Computed values

According to r²SCAN, CaIrIn2Al2 [Pmma, No. 51] has a colour CIELAB (L*) of 80, a colour CIELAB (a*) of 0.00, a colour CIELAB (b*) of -4 and a colour CIELAB (C*) of 4.
At the r²SCAN level, ScZr2 [C2/m, No. 12] shows a colour CIELAB (L*) of 82, a colour CIELAB (a*) of 0.00, a colour CIELAB (b*) of 0.00 and a colour CIELAB (C*) of 0.00.
According to r²SCAN+rVV10, Ga2Sn2Bi [P4/mbm] has a colour CIELAB (L*) of 94, a colour CIELAB (a*) of 1, a colour CIELAB (b*) of 1 and a colour CIELAB (C*) of 2.
According to r²SCAN, Hf2Zr2C3 [C2/m, No. 12] has a colour CIELAB (L*) of 70, a colour CIELAB (a*) of 0.00, a colour CIELAB (b*) of 2 and a colour CIELAB (C*) of 2.
At the r²SCAN level, Mo3Rh3Pt2 [Pmmm] shows a colour CIELAB (L*) of 86, a colour CIELAB (a*) of 0.00, a colour CIELAB (b*) of 1 and a colour CIELAB (C*) of 1.
According to r²SCAN, Ti5In [P-62m] has a colour CIELAB (L*) of 79, a colour CIELAB (a*) of -1, a colour CIELAB (b*) of 2 and a colour CIELAB (C*) of 2.
According to r²SCAN, ZrAg2Au [I-4m2, No. 119] has a colour CIELAB (L*) of 73, a colour CIELAB (a*) of 2, a colour CIELAB (b*) of 5 and a colour CIELAB (C*) of 5.
According to r²SCAN, MgZr4Pd5 [P4/mmm] has a colour CIELAB (L*) of 78, a colour CIELAB (a*) of 6, a colour CIELAB (b*) of 24 and a colour CIELAB (C*) of 25.
At the r²SCAN level, LaRh [Pnma, No. 62] shows a colour CIELAB (L*) of 80, a colour CIELAB (a*) of 3, a colour CIELAB (b*) of 1 and a colour CIELAB (C*) of 3.
At the r²SCAN level, Ti4AlC2Sb [P-6m2, No. 187] shows a colour CIELAB (L*) of 75, a colour CIELAB (a*) of 1, a colour CIELAB (b*) of 10 and a colour CIELAB (C*) of 10.
At the r²SCAN level, ScIrPtIn [I-4m2, No. 119] shows a colour CIELAB (L*) of 78, a colour CIELAB (a*) of 1, a colour CIELAB (b*) of 5 and a colour CIELAB (C*) of 5.
At the r²SCAN level, ScAg6Al6 [Immm, No. 71] shows a colour CIELAB (L*) of 83, a colour CIELAB (a*) of 2, a colour CIELAB (b*) of 0.00 and a colour CIELAB (C*) of 2.